Calculated properties

When a Cs vacancy defect (VCs) in orthorhombic CsAgCl2 is calculated with r2SCAN+rVV10 with HSE06 band edges (remark: further charges may be stable), the acceptor ionization energy (−1/0) is 0.93 eV and the (−1/0) level's depth below the conduction band minimum is 2.86 eV.
When Zr on the Sc site (ZrSc) in wolframite-type scandium tantalate is calculated with r2SCAN with HSE06 band edges, the N_unpaired (q = +1) is 0.00 and the N_unpaired (q = 0) is 1.
When AlB2-type hafnium diboride in #191 (uniaxial strain ε = -3% along [11-20]) is calculated with PET-OMAD-S (machine-learned potential), the lowest q = 0 optical phonon frequency ν_opt (minus sign if imaginary) is 408.0 1/cm.
We ran r²SCAN on LaOs4B4 in #86 (remark: metallic, and in good metals electrons carry most of the heat) and found that its ratio of bulk to shear moduli (K/G) is 2.22, its longitudinal acoustic velocity is 5.63 km s⁻¹, its sound velocity vT (shear mode) is 2.99 km s⁻¹, its mean acoustic wave velocity is 3.34 km s⁻¹, its Debye temperature (ΘD) is 423 K and its amorphous limit of the lattice thermal conductivity is 1.2 W m⁻¹ K⁻¹.
When I4/mmm Ba4Sb2O(001) on C2/c Ba2ZnO3(001) is calculated with r2SCAN+rVV10 with HSE06 band edges, the valence band offset of Ba4Sb2O with respect to Ba2ZnO3 is 3.18 eV and the conduction band offset of Ba4Sb2O with respect to Ba2ZnO3 is -0.33 eV.
When Ta5Nb4Fe in #123 is calculated with r2SCAN with spin–orbit coupling, the magnetocrystalline anisotropy K is 1.58 MJ/m³ and the magnetocrystalline anisotropy (MCA) is 1.7 meV per magnetic atom.
When ScHf4Tl5 in P4/mmm (on the lattice of ScTi4Tl5) is calculated with r²SCAN (remark: doubtful: the cells may be in different spin or electronic states, so their differences needn't come from the stated change), the average DOS within approximately ±0.2 eV of the Fermi level is 0.605 states/eV per atom.
We ran vdW-DF3-opt2 on 3C-silicon carbide and found that its bulk modulus B is 216 GPa. In experiments on SiC (F-43m), the bulk modulus is 220 GPa (β).
When Sc2Co3Al in #166 is calculated with r2SCAN with spin–orbit coupling, the orbital moment per Sc atom (M ∥ c) is -0.005 μB, the orbital moment per Co atom (M ∥ c) is 0.065 μB and the μ_orb of Co (spins ∥ a) is 0.063 μB.
When Mg4B6O12Se in #217 (300 K) is calculated with r²SCAN, the frequency at which the normalised accumulated lattice thermal conductivity reaches 50% is 79 1/cm and the frequency at which the normalised accumulated lattice thermal conductivity reaches 90% is 280 1/cm.
When the AlSb0.4375As0.5625/cadmium sulfide heterojunction on a (110) InP substrate is calculated with HSE06 with spin–orbit coupling (remark: this method failed a lab check: barrier for electrons), the conduction band offset of CdS with respect to AlSb0.4375As0.5625 is -0.988 eV.
When LaGeBO5 in P31 is calculated with r²SCAN, the formation energy per atom is -2.77 eV/atom.
When Y2CrTcSi2C in #8 is calculated with r²SCAN, the size of the Tc NMR quadrupolar coupling CQ is 16.6 MHz, the highest nuclear quadrupole resonance frequency of technetium is 2.73 MHz, the main component Vzz of the EFG tensor at C is -2.88 ×10²¹ V/m² and the asymmetry parameter of the electric field gradient at C is 0.58.
We ran HSE06 on Mg2InN in #194 and found that its computed bandgap is 0.00 eV.
We ran r²SCAN on cesium permanganate in #62 and found that its ratio of bulk to shear moduli (K/G) is 2.43, its longitudinal acoustic velocity is 2.65 km s⁻¹, its sound velocity vT (shear mode) is 1.36 km s⁻¹, its mean acoustic wave velocity is 1.53 km s⁻¹, its Debye temperature (ΘD) is 170 K and its amorphous limit of the lattice thermal conductivity is 0.42 W m⁻¹ K⁻¹.
When MgZnSe2 in Pmn21 is calculated with HSE06, the computed minimum direct band gap is 2.891 eV.